## Mo3Pt2Cu3 in P-4m2
DFT (PBEsol) results
wavenumber of the lowest-lying optical phonon at the Brillouin zone centre (negative if imaginary): 96.70 cm⁻¹
phonon contribution to the basal-plane electrical resistivity at 300 K: 25.12 micro-ohm cm
phonon-limited resistivity along the c axis at 300 K: 73.45 micro-ohm cm
λ: 0.386
mean free path of electrons at 300 K: 5.068 nm

## Ba2SrMgO in P4/mmm
r2SCAN+rVV10 results
electric field gradient Vzz at Ba: -10.5 ×10²¹ V/m²
(Vxx − Vyy)/Vzz at the Ba site: 0.27
Ba quadrupolar coupling magnitude: 59.7 MHz
highest-frequency Ba NQR line: 30.2 MHz
electric field gradient Vzz at Sr: -13.6 ×10²¹ V/m²
(Vxx − Vyy)/Vzz at the Sr site: 0.00